Computed values

Task: estimate the r²SCAN+U result for AuCrF6 (R-3).
Answer: compression modulus 47 GPa

Task: estimate the r²SCAN+SOC result for Pb substituting for Ti in Ti3Ni4 (R-3) (1 in 12) (remark: doubtful: it includes the strain energy of another functional's geometry).
Answer: substitution energy E_sub 1.29 eV

Task: estimate the r²SCAN result for tetragonal EuRu2Ge2 (I4/mmm).
Answer: unscreened free-carrier plasma energy ħω_p 3.10 eV, unscreened plasma energy (minimum over polarisation directions) 3.04 eV, αs (opaque sample) 51 %, luminous transmittance T_lum for a 10 nm thin film 31 % and mean imaginary part of the interband dielectric function from 800 to 2500 nm 26

Q: What does r²SCAN give for orthorhombic Ca2Cu2Al (Immm)?
A: The compression modulus is 53 GPa.

Q: What does r²SCAN give for tetragonal Pd2MnAl (P4/mmm)?
A: The Pd 4d partial density of states at the Fermi level per eV per Pd atom is 0.15, the Mn 3d partial density of states at the Fermi level per eV per Mn atom is 0.16 and the Al 3p partial density of states at the Fermi level per eV per Al atom is 0.30.

Q: What does r²SCAN+rVV10 give for Ag2CdGeTe2Se2 (C2)?
A: The compression modulus is 43 GPa.

Q: What does r²SCAN give for a (110)-oriented surface of cubic SrZrO3 (terminated by a half layer of O, with SrZrO beneath)?
A: The energy of occupied surface states above the valence band maximum is 0.24 eV and the mean in-plane tensile surface stress is 2.1 N/m.

Task: estimate the AK13 result for the Ti(Y) defect in rhombohedral Y3InO6 (R-3) (1 in 12).
Answer: net spin magnetization integrated over the cell 0.999 μB and maximum site-projected spin moment 0.940 μB

Task: estimate the r²SCAN result for rhombohedral KLi6TaO6 (R-3m).
Answer: rate of change of the band gap with pressure 21.2 meV/GPa, calculated dE_g/d ln V -2.19 eV, calculated change in the smallest direct energy gap per unit volumetric strain -2.28 eV and inverse volume compressibility 103 GPa

Q: What does r²SCAN+rVV10 give for monolayer ZrS2 on Ag(100)?
A: The rigid work of separation is 0.886 J m⁻², the interlayer distance is 2.43 Å, the contact work function is 4.339 eV and the change in E_vac after adding the 2D layer is 0.898 eV.

Q: What does r²SCAN give for a (110)-oriented surface of half-Heusler ZrNiBi (ZrNiBi-terminated, with ZrNiBi beneath)?
A: The displacement of surface zirconium atoms away from the middle of the slab is -0.12 Å, the displacement of surface nickel atoms away from the middle of the slab is -0.17 Å and the displacement of surface bismuth atoms away from the middle of the slab is 0.25 Å.

Task: estimate the r²SCAN+rVV10 result for the 2D heterostructure platinum disulfide/Mo0.5W0.5Te2.
Answer: areal binding energy 15.96 meV/Å², interlayer distance 3.605 Å and interfacial dipole shift 0.158 eV

Task: estimate the r²SCAN+rVV10 with HSE06 band edges result for the V(Ag) defect in monoclinic AgInTeSe (Cc) (in the growth that favours it most).
Answer: formation energy (EF = Eg/2) 0.32 eV

Task: estimate the r²SCAN+rVV10 with HSE06 band edges result for a Fm-3m lutetium monosulfide (100)/Pmc21 AlInN2(010) [wurtzite (10-10)] stack (remark: this method failed a lab check: a barrier's change between two metals on one substrate).
Answer: electron injection barrier 0.393 eV and hole injection barrier 2.12 eV

Task: estimate the PBEsol result for tetragonal Cr2Mn3Al (P4/mmm).
Answer: elastic modulus C33 422.5 GPa, elastic modulus C44 126.9 GPa, Poisson's ratio νH in the Hill approximation 0.269, polycrystalline longitudinal sound velocity 7.684 km s⁻¹, polycrystalline shear wave velocity 4.320 km s⁻¹ and Debye temperature from elastic constants 641.8 K

Task: estimate the HSE06 result for Ga6AsBi5 (R3) (on the lattice of Ga6AsSb5).
Answer: calculated energy band gap 0.00 eV

Task: estimate the r²SCAN+U shifted to the HSE06 gap result for NaLiCoO3 (C2/c).
Answer: long-wavelength refractive index 2.24, electronic part of the relative permittivity (εel) 5.04, index of refraction at 589 nm 2.56, birefringence in the long-wavelength limit 0.479, Δn(589 nm) 0.479 and lowest photon energy with direct absorption coefficient α_dir ≥ 1 μm⁻¹ 2.34 eV

Task: estimate the r²SCAN shifted to the HSE06 gap result for hexagonal Na3Ca3AlP4 (P63mc).
Answer: RI at 589 nm (polarization ⊥ c) 2.85 and refractive index n in the crystallographic c direction at λ = 589 nm 2.90

Q: What does r²SCAN+rVV10, from the Fermi surface give for tetragonal BaCo2N2 (I4/mcm)?
A: The mean plasma frequency is 2.03 eV.

Task: estimate the PBEsol result for orthorhombic Pt2AuZn (Pmm2).
Answer: volume per atom 15.1 Å³/atom

Q: What does r²SCAN+rVV10 give for amorphous Zn46Al30In17Hf7 oxide (remark: a learned potential made the glass)?
A: The mass density (ρ) is 5.445 g/cm³, the E-modulus is 115.991 GPa, the average cation CN is 4.641, the avg. bond length is 1.972 Å and the ΔE_form is -2.331 eV atom⁻¹.

Task: estimate the r²SCAN result for Hf3Fe8In (R3m).
Answer: Hf 5d partial density of states at the Fermi level per eV per Hf atom 0.52, Fe 3d partial density of states at the Fermi level per eV per Fe atom 0.56, In 5s partial density of states at the Fermi level per eV per In atom 0.030 and In 5p partial density of states at the Fermi level per eV per In atom 0.32

Task: estimate the PBEsol result for WAg (Pm-3m) (at 6 GPa) (remark: without LO-TO splitting).
Answer: highest Γ-point phonon frequency 169 cm-1

Task: estimate the r²SCAN result for tetragonal GdPt2Si2 (P4/nmm).
Answer: width of the hyperbolic region 0.00 eV and mean imaginary part of the interband dielectric function from 800 to 2500 nm 25